orthorhombic Cu₅V in Cmmm was studied in PBEsol+DMFT, where its maximum PM-phase persistent d-shell moment equals 2.551 μB and its maximum equal-time d-shell moment equals 2.962 μB.

rhombohedral Cu₄Ni₃ in R3m was studied in PBEsol+DMFT, where its maximum PM-phase persistent d-shell moment equals 0.296 μB, its maximum equal-time d-shell moment equals 1.024 μB and its mass enhancement m*/m equals 1.991.

NbSi2O6 in P-31m (on the lattice of NbGe2O6) was studied in PBEsol+DMFT, where its maximum PM-phase persistent d-shell moment equals 0.950 μB and its maximum equal-time d-shell moment equals 1.470 μB.

Within PBEsol+DMFT, a (110)-oriented surface of cubic RhNbSb in F4̄3m (6.5-Å-thick slab) is found to have a maximum PM-phase persistent d-shell moment of 0.327 μB, a maximum equal-time d-shell moment of 1.813 μB and a mass enhancement m*/m of 1.245.